Calculated properties

DFT-LDA predicts that V4Se3S5 in Cm (remark: doubtful) has an atomic volume of 17 Å^3/atom.
SCAN+rVV10 gives a neutral Ta vacancy in TaSn2S2Se4 in P3m1 (36-atom cell, from the pure elements) (remark: doubtful: it includes the strain energy of another functional's geometry) an energy of formation of 2.7 eV.
r2SCAN meta-GGA gives Np2CdTl3O9 in P-3m1 a magnetic moment of 0.1 μB/atom.
r2SCAN meta-GGA predicts that Ba2TmO3Cl in P4/nmm (remark: 4f levels left out) has an E above hull of 0.0 meV atom⁻¹ and a density of 6.26 g/cm^3.
r2SCAN meta-GGA gives AlB4N5 in Imm2 a calculated electronic band gap of 3.9 eV.
r2SCAN meta-GGA gives monoclinic Ag2CO3 (at 12 GPa) a Debye temperature Θ_D from the average sound velocity of 303.6 K.
r2SCAN meta-GGA gives a (0001)-oriented surface of Ti6Au3N4 in R3m (remark: on the second side of (0001), O next to Au, H to Au and Ti) a r2SCAN final-state (FS) energy of H2O split into neighbouring adsorbates of 1.23 eV.
r2SCAN with HSE06 band edges predicts that an oxygen vacancy defect in Y2BaK7B15O30 in R32 (18f position, fractional coordinates 0.01, 0.82, 0.08, synthesis conditions most favouring the defect) (remark: further charges may be stable) has a ΔH_f (E_F = E_VBM + E_g/2) of 1.34 eV.